First-principles data

Task: estimate the PET-OMAD-S (machine-learned potential) result for TlGaBi$_2$ [P4/mmm].
Answer: unit-cell volume 110.6 Å³, number of atoms in the cell 4 and volume per atom 27.64 Å³

Task: estimate the DFT (r2SCAN) result for SrMnPuO$_6$ [P$\bar{3}$1c].
Answer: unit-cell volume 256.7 Å³, number of atoms in the cell 18 and volume per atom 14.26 Å³

Task: estimate the r²SCAN+U result for LaBi$_3$Ni$_4$O$_{12}$ [P1].
Answer: unit-cell volume (Z = 1) 236.2 Å³ and volume per atom 11.81 Å³

Task: estimate the DFT-LDA result for CsAuS [Cmcm].
Answer: unit-cell volume 364.2 Å³, number of atoms in the cell 12 and volume per atom 30.35 Å³